{"formula": "Zr₃Co₄Si₄", "sg": "Immm", "xc": "r2SCAN", "unit-cell volume (22 atoms) [Å³]": 306.7}
{"formula": "Bi₄SeTe₅", "sg": "P2/m", "xc": "r2SCAN+D3(BJ)", "unit-cell volume [Å³]": 340.0, "number of formula units Z": 1}
{"formula": "Fe₅Ni", "sg": "C2/m", "xc": "PBEsol", "unit-cell volume [Å³]": 132.9, "number of formula units Z": 2}
{"formula": "hR6-CaSi₂", "xc": "LDA", "unit-cell volume (hexagonal axes) [Å³]": 373.2, "number of atoms in the cell": 18}
{"formula": "NaNbO₂", "sg": "P6₃/mmc", "xc": "r2SCAN", "unit-cell volume [Å³]": 176.2, "number of formula units Z": 4}
{"formula": "ScY2InO6", "sg": "R3", "xc": "PBE", "unit-cell volume (hexagonal axes) [Å³]": 407.3, "number of atoms in the cell": 30, "volume per atom [Å³]": 13.58}
{"formula": "BaCaCuN", "sg": "Cmcm", "xc": "HSE06", "unit-cell volume [Å³]": 380.4, "number of formula units Z": 4}
{"formula": "Rb₂WCl₃I₃", "sg": "R3m", "xc": "SevenNet-0 (machine-learned potential)", "unit-cell volume (hexagonal axes) [Å³]": 1049, "number of formula units Z": 3}
{"formula": "MgCrGaO4", "sg": "Imma", "xc": "MACE-MPA-0 (machine-learned potential)", "remark": "not the ground state", "unit-cell volume (28 atoms) [Å³]": 295.0}
{"formula": "Ca₂TiSe₄", "sg": "Cmmm", "xc": "r2SCAN", "unit-cell volume (14 atoms) [Å³]": 383.0}
{"formula": "Pt₇Cu", "sg": "Fm3̄m", "xc": "PET-OMAD-S (machine-learned potential)", "unit-cell volume (32 atoms) [Å³]": 466.8}
{"formula": "Ca₃MgAg₅La₃", "sg": "Imm2", "xc": "HISS", "unit-cell volume [Å³]": 671.4, "number of formula units Z": 2, "volume per atom [Å³]": 27.97}
{"formula": "VHfTaO₆", "sg": "P4₂nm", "xc": "PBEsol", "unit-cell volume [Å³]": 205.5, "number of formula units Z": 2, "volume per atom [Å³]": 11.42}
{"formula": "YIn2N3", "sg": "Immm", "xc": "PET-MAD-S 1.6 (machine-learned potential)", "unit-cell volume [Å³]": 159.2, "number of formula units Z": 2, "volume per atom [Å³]": 13.26}
{"formula": "L12 TiRh₃", "xc": "PBEsol", "unit-cell volume (4 atoms) [Å³]": 54.86}
{"formula": "Cu₂SiSeS₂", "sg": "Imm2", "xc": "HSE06", "unit-cell volume (12 atoms) [Å³]": 227.2}
{"formula": "Y3N2Br3", "sg": "C2/m", "xc": "HSE06", "unit-cell volume [Å³]": 388.0, "number of atoms in the cell": 16, "volume per atom [Å³]": 24.25}
{"formula": "Sr3Ge2O7", "sg": "P-1", "xc": "r2SCAN+rVV10", "unit-cell volume [Å³]": 418.8, "number of atoms in the cell": 24}
{"formula": "Co₃SiGe₃", "sg": "Cm", "xc": "SevenNet-0 (machine-learned potential)", "unit-cell volume (14 atoms) [Å³]": 193.2}
{"formula": "Fe₅Ga₂Si", "sg": "C2/m", "xc": "r2SCAN", "unit-cell volume (16 atoms) [Å³]": 197.6}
{"formula": "MnMoF₆", "sg": "P6₃/mmc", "xc": "PET-OMat-S (machine-learned potential)", "unit-cell volume (Z = 2) [Å³]": 230.2, "volume per atom [Å³]": 14.39}
{"formula": "TiGeO₄", "sg": "P4̄m2", "xc": "SevenNet-0 (machine-learned potential)", "unit-cell volume [Å³]": 62.04, "number of formula units Z": 1}
{"formula": "Au₃Ag₃Sn₂", "sg": "P6̄m2", "xc": "PBE", "unit-cell volume (Z = 1) [Å³]": 158.9}
{"formula": "FeCo₅Ga₂", "sg": "I4/mmm", "xc": "r2SCAN", "unit-cell volume [Å³]": 185.3, "number of atoms in the cell": 16, "volume per atom [Å³]": 11.58}